formula  space group  system  functional  remark  result  experiment
Cu3AsS4  P-43m  -  r2SCAN meta-GGA  -  unscreened free-carrier plasma energy ħω_p 2.12 eV; solar absorptance of an opaque sample 69 %; visible transmittance T_vis at a film thickness of 10 nm 52 %; average interband contribution to Im(ε) in the 800–2500 nm range 9.4  -
Na3Cr(CO3)(PO4)  P21/m  -  r2SCAN+U  -  number of electrons in occupied 3d states per Cr atom 4.4; occupied Cr 3d band centre relative to the VBM -1.64 eV; number of electrons in occupied 2p states per C atom 1.4; occupied C 2p band centre relative to the VBM -8.33 eV; number of electrons in occupied 3p states per P atom 1.1; occupied P 3p band centre relative to the VBM -7.52 eV  -
Co3Se4  Cmce, #64  -  r2SCAN meta-GGA  -  mass per unit volume 7.08 g cm⁻³; cohesion energy 3.71 eV atom⁻¹; D(E_F) 0.493 per eV per atom  Co3Se4 (bornhardtite, Fd-3m): density 6.17 g/cm³
RbLi2PuI6  R3  -  HSE06 hybrid DFT  -  calculated band gap E_g 2.8 eV  -
La4Ni3O10  I4/mmm, #139  O 1s  r2SCAN+U  -  binding energy E_B (E_F = 0) 528.41 eV  -
Fe13Ge3  Pm-3m, #221  -  r2SCAN+DMFT at 600 K with a fixed double counting, paramagnetic  -  paramagnetic DMFT band gap 0.0 eV; max. local √⟨m_z²⟩ (DMFT) 2.66 μB; DMFT long-time local moment along one axis in the paramagnetic state, maximum over sites 2.42 μB  -
LiYGa4  P-6m2, #187  -  r2SCAN meta-GGA  -  R(450 nm) 59 %; R(550 nm) 58 %; R(633 nm) 62 %; R(650 nm) 62 %  -
MnIrSb6  C2/m, #12  -  r2SCAN+rVV10  -  electronic DOS at the Fermi energy 0.33 per eV per atom  -
melonite (NiTe2)  -  -  r2SCAN+rVV10  -  R(450 nm) 57 %; R(550 nm) 71 %; R(633 nm) 70 %; R(650 nm) 69 %  -
CoAuSn2  P-3m1, #164  -  MACE-MPA-0 (machine-learned potential)  -  volume per atom 20 Å3/atom  -
HfNbF6  Fm-3m  -  DFT (PBEsol)  doubtful: a missing or small moment may come from starting with too little spin, or none  electronic DOS in a window of about ±0.2 eV centered on the Fermi energy 1.223 states/eV per atom  -
FrRbTl2Cl8  I-4, #82  -  r2SCAN+rVV10  -  mean Bader charge on francium atoms 0.89 e; mean Bader charge on rubidium atoms 0.88 e; mean Bader charge on thallium atoms 1.36 e; mean Bader charge on chlorine atoms -0.56 e  -
CrFe2P3  Pnma, #62  double counting: fixed, bands: pbesol, kelvin: 600  PBEsol+DMFT at 600 K with a fixed double counting, paramagnetic  -  paramagnetic DMFT band gap 0.0 eV; mass renormalisation factor within DMFT 1.98; coefficient of the T-linear electronic heat capacity per formula unit in DMFT 37.4 mJ/(mol K²); DMFT long-time local moment along one axis in the paramagnetic state, maximum over sites 1.15 μB; max. local √⟨m_z²⟩ (DMFT) 2.23 μB  -
TaNi4Pt  F-43m  -  r2SCAN meta-GGA  -  orbital-resolved DOS at E_F for Ta 5d (eV⁻¹ per Ta atom) 0.40; orbital-resolved DOS at E_F for Ni 3d (eV⁻¹ per Ni atom) 0.57; orbital-resolved DOS at E_F for Pt 5d (eV⁻¹ per Pt atom) 0.23  -
CuF3  C2/m, #12  two-dimensional (2D) nanosheet, 1L  HSE06+D3  -  cleavage energy E_cl 0.2 J m⁻²  -
Ag3NbS2TeSe  Cm, #8  under biaxial strain of +2% in the (001) plane  DFT (PBEsol)  -  volume per atom 28 Å3/atom  -
C9H12Cl2CuN4  P-1, #2  -  r2SCAN+rVV10  -  calculated band gap E_g 1.5 eV  -
Sr2PtGa3  P63/mmc, #194  -  r2SCAN meta-GGA  -  absorption cross section per unit volume of a small sphere in water from 400 to 700 nm 17 μm²/μm³; absorption cross section per unit volume of a small sphere in water from 700 to 1350 nm 5.8 μm²/μm³  -
YbMn4Al8  I4/mmm, #139  -  r2SCAN meta-GGA  -  stiffness coefficient c11 226 GPa; stiffness coefficient c12 24.7 GPa; stiffness coefficient c13 28.8 GPa; stiffness coefficient c33 187 GPa; stiffness coefficient c44 74.7 GPa; stiffness coefficient c66 71.3 GPa  -
La2Pd4InSi3  P-4m2  neutral H interstitial, 30-atom cell  DFT (PBEsol)  -  electronic DOS in a window of about ±0.4 eV centered on the Fermi energy 0.542 states/eV per atom  -
Pt2Zn3Ge2  P63/mmc, #194  -  r2SCAN meta-GGA  -  number of electrons in occupied 4p states per Ge atom 2.9; occupied Ge 4p band center relative to the Fermi level -3.63 eV  -
BaMo(PO4)2  P-3, #147  -  r2SCAN+U  -  in-plane electron effective mass m*_ab 7.1 m₀; electron effective mass m_e* along the c direction 25 m₀  -
La4Sb2AsS  P2/m, #10  -  r2SCAN+rVV10  -  resistivity–mean free path product along the worst axis 33.1 ×10⁻¹⁶ Ω m²  -
trigonal CaSb2O6(10-12)/tetragonal ZnGeP2(100)  -  -  r2SCAN+rVV10 with HSE06 band edges  -  hole barrier from CaSb2O6 into ZnGeP2 -3.85 eV; electron barrier from ZnGeP2 into CaSb2O6 -0.91 eV  -
La2Sn2Te  I4/mmm  -  r2SCAN meta-GGA  -  total magnetic moment per atom 0.0 μB per atom  -
pyrite-type PtSb2  Pa-3, #205  -  r2SCAN with spin–orbit coupling  The undoped crystal's own electrons and holes change the coefficient by 10 μV/K or more up to 10¹⁹ per cm³ at 300 K, up to 10²⁰ at 600 K and up to 10²⁰ at 900 K, and the second set's often at heavier doping and lower temperature too. Those values hang on the gap, and on giving electrons and holes the same relaxation time. HSE06 gives these bands a gap of 0.11 eV  undoped electrical conductivity over relaxation time at 300 K 2.2 ×10¹⁸ per Ω m s; undoped electrical conductivity over relaxation time at 600 K 9.2 ×10¹⁸ per Ω m s; undoped electrical conductivity over relaxation time at 900 K 20 ×10¹⁸ per Ω m s  -
CoPdF6  R-3  at 300 K  r2SCAN+U  -  phonon frequency below which 50% of the heat is carried for a grain size of 100 nm 77 cm⁻¹; phonon frequency below which 90% of the heat is carried for a grain size of 100 nm 187 cm⁻¹  -
Gd[B(OH)4](SO4)·2H2O  P21/m, #11  -  HSE06 hybrid DFT  -  calculated band gap E_g 7.5 eV  -
fcc Au(111) on a tetragonal NaMgAs(001) substrate, lattice match 2  -  -  r2SCAN+rVV10  this method failed a lab check: work of separation  work of separation (WoS) 0.790 J m⁻²  -
BN  F-43m  -  DD-r2SCANH  -  calculated band gap E_g 6.6 eV  band gap 6.4 eV (zincblende, 300 K, indirect)
P4/nmm SnO(001) on P4/nmm BaHfN2(001)  -  -  r2SCAN+rVV10  -  work of separation (WoS) 0.374 J m⁻²; shortest interfacial contact distance 3.76 Å; interface dipole 1.91 eV  -
Zr6C2N  P-31m, #162  -  DFT (PBEsol)  -  electronic DOS in a window of about ±0.2 eV centered on the Fermi energy 0.937 states/eV per atom  -